Calculated properties

With r²SCAN+U, we obtain for CuCoGaO4 (Imma) a net magnetic moment μ of 0.0 μB/atom. Calculations on Gd3(BO3)2F3 (C2/c, monoclinic) with r²SCAN yield a net magnetic moment μ of 0.5 μB/atom. Calculations on HfVO4 (C2/m, monoclinic) with r²SCAN+U (remark: the magnetic order is undecided) yield a net magnetic moment μ of 0.2 μB/atom. Calculations on In2NpBr3F3 (Imm2, orthorhombic) with r²SCAN yield a net magnetic moment μ of 0.0 μB/atom. Calculations on Sr2Pd2Cd (Immm, orthorhombic) with r²SCAN yield a net magnetic moment μ of 0.0 μB/atom. With r²SCAN+U, we obtain for Ruddlesden–Popper Sr3V2O7 (remark: the magnetic order is undecided) a net magnetic moment μ of 0.0 μB/atom. With r²SCAN+rVV10, we obtain for LuBiS3 (Pnma, orthorhombic) a net magnetic moment μ of 0.0 μB/atom. Calculations on RaMoF6 (R-3m, rhombohedral) (-1% (11-20) biaxial strain) with mBEEF yield a net magnetic moment μ of 0.2 μB/atom. Calculations on YV6W (P4/nmm, tetragonal) with r²SCAN yield a net magnetic moment μ of 0.0 μB/atom. With PBEsol+SOC, we obtain for the (10-10) Mg2MnNi3 surface (P6_3/mmc, hexagonal) (thickness t = 4.2 Å) a net magnetic moment μ of 0.7 μB/atom. Calculations on Ca8CuZn2 (C2/m, monoclinic) with r²SCAN yield a net magnetic moment μ of 0.0 μB/atom. With r²SCAN+rVV10, we obtain for indium arsenate (Pbcn, orthorhombic) a net magnetic moment μ of 0.0 μB/atom. Calculations on LiTaSiO5 (Pnma) with r²SCAN yield a net magnetic moment μ of 0.0 μB/atom. With r²SCAN, we obtain for Sc8IrAu2 (C2/m, monoclinic) a net magnetic moment μ of 0.1 μB/atom. Calculations on the (10-10) FePt2 surface (P6_3/mmc, hexagonal) (thickness t = 14.9 Å) with r²SCAN yield a net magnetic moment μ of 1.4 μB/atom. With HSE06, we obtain for MgZn2N2 (C2/m, monoclinic) a net magnetic moment μ of 0.0 μB/atom.